First-principles data

## AgCd2GaSe2S2 (space group Cm)
r²SCAN+rVV10 results
r2SCAN-BTE κl ∥ a at 300 K: 0.78 W/m·K
r2SCAN lattice thermal conductivity κL in the b direction at 300 K from the phonon Boltzmann equation: 1.19 W/m·K
lattice thermal conductivity along the c axis at 300 K (BTE, r2SCAN): 0.91 W/m·K
κ-weighted median phonon MFP (r2SCAN, BTE, 300 K): 9.6 nm
isotopically pure average lattice thermal conductivity at 300 K (r2SCAN, BTE): 0.97 W/m·K
four-phonon scattering rate of heat-carrying phonons normalized to their total rate at 300 K (Boltzmann equation, r2SCAN functional): 31.8 %

## Zn2GeO4 (space group R-3)
r2SCAN results
r2SCAN-BTE κl ∥ a at 300 K: 3.75 W/m·K
r2SCAN lattice thermal conductivity κL in the b direction at 300 K from the phonon Boltzmann equation: 3.75 W/m·K
lattice thermal conductivity along the c axis at 300 K (BTE, r2SCAN): 7.03 W/m·K
κ-weighted median phonon MFP (r2SCAN, BTE, 300 K): 50.8 nm
isotopically pure average lattice thermal conductivity at 300 K (r2SCAN, BTE): 4.89 W/m·K
four-phonon scattering rate of heat-carrying phonons normalized to their total rate at 300 K (Boltzmann equation, r2SCAN functional): 11.3 %

## La4O4Se3 (space group Amm2)
r2SCAN results
r2SCAN-BTE κl ∥ a at 300 K: 4.56 W/m·K
r2SCAN lattice thermal conductivity κL in the b direction at 300 K from the phonon Boltzmann equation: 5.78 W/m·K
lattice thermal conductivity along the c axis at 300 K (BTE, r2SCAN): 2.75 W/m·K
κ-weighted median phonon MFP (r2SCAN, BTE, 300 K): 23.1 nm
isotopically pure average lattice thermal conductivity at 300 K (r2SCAN, BTE): 4.41 W/m·K
four-phonon scattering rate of heat-carrying phonons normalized to their total rate at 300 K (Boltzmann equation, r2SCAN functional): 6.4 %

## Zn2CdSrS4 (space group I-42m)
r2SCAN results
r2SCAN-BTE κl ∥ a at 300 K: 2.42 W/m·K
r2SCAN lattice thermal conductivity κL in the b direction at 300 K from the phonon Boltzmann equation: 2.42 W/m·K
lattice thermal conductivity along the c axis at 300 K (BTE, r2SCAN): 1.49 W/m·K
κ-weighted median phonon MFP (r2SCAN, BTE, 300 K): 10.1 nm
isotopically pure average lattice thermal conductivity at 300 K (r2SCAN, BTE): 2.13 W/m·K
four-phonon scattering rate of heat-carrying phonons normalized to their total rate at 300 K (Boltzmann equation, r2SCAN functional): 11.2 %

## ordered AgIn0.5Al0.5O2 (space group P-3m1)
r2SCAN results
r2SCAN-BTE κl ∥ a at 300 K: 14.38 W/m·K
r2SCAN lattice thermal conductivity κL in the b direction at 300 K from the phonon Boltzmann equation: 14.38 W/m·K
lattice thermal conductivity along the c axis at 300 K (BTE, r2SCAN): 18.01 W/m·K
κ-weighted median phonon MFP (r2SCAN, BTE, 300 K): 40.8 nm
isotopically pure average lattice thermal conductivity at 300 K (r2SCAN, BTE): 15.71 W/m·K
four-phonon scattering rate of heat-carrying phonons normalized to their total rate at 300 K (Boltzmann equation, r2SCAN functional): 12.7 %

## MoLu2O6 (space group C2/c)
r2SCAN results
r2SCAN-BTE κl ∥ a at 300 K: 2.42 W/m·K
r2SCAN lattice thermal conductivity κL in the b direction at 300 K from the phonon Boltzmann equation: 2.21 W/m·K
lattice thermal conductivity along the c axis at 300 K (BTE, r2SCAN): 3.03 W/m·K
κ-weighted median phonon MFP (r2SCAN, BTE, 300 K): 18.5 nm
isotopically pure average lattice thermal conductivity at 300 K (r2SCAN, BTE): 2.60 W/m·K
four-phonon scattering rate of heat-carrying phonons normalized to their total rate at 300 K (Boltzmann equation, r2SCAN functional): 6.2 %

## VHo3O6 (space group R-3)
r2SCAN results
remark: without scattering by spins
r2SCAN-BTE κl ∥ a at 300 K: 3.82 W/m·K
r2SCAN lattice thermal conductivity κL in the b direction at 300 K from the phonon Boltzmann equation: 3.82 W/m·K
lattice thermal conductivity along the c axis at 300 K (BTE, r2SCAN): 3.76 W/m·K
isotopically pure average lattice thermal conductivity at 300 K (r2SCAN, BTE): 3.80 W/m·K
lattice contribution to the thermal conductivity at 300 K, maximized over direction (Boltzmann equation, r2SCAN functional): 3.82 W/m·K

## AlCdGd3S7 (space group P63)
r2SCAN results
remark: without scattering by spins
r2SCAN-BTE κl ∥ a at 300 K: 1.25 W/m·K
r2SCAN lattice thermal conductivity κL in the b direction at 300 K from the phonon Boltzmann equation: 1.25 W/m·K
lattice thermal conductivity along the c axis at 300 K (BTE, r2SCAN): 1.85 W/m·K
isotopically pure average lattice thermal conductivity at 300 K (r2SCAN, BTE): 1.47 W/m·K
lattice contribution to the thermal conductivity at 300 K, maximized over direction (Boltzmann equation, r2SCAN functional): 1.85 W/m·K